Within derived from AMSET without the carriers' screening of phonons (r2SCAN's bands fitted to HSE06's, with spin-orbit coupling), and from the phonons' Boltzmann equation (r2SCAN+rVV10), BaSnS₃ in Pnma is found to have a peak p-type ZT at 900 K with the lattice thermal conductivity scaled from 300 K of 0.393. Within derived from AMSET without the carriers' screening of phonons (r2SCAN's bands fitted to HSE06's, with spin-orbit coupling), and from the phonons' Boltzmann equation (r2SCAN+rVV10), RbBi₄Se₇ in C2/m is found to have a peak p-type ZT at 900 K with the lattice thermal conductivity scaled from 300 K of 0.757.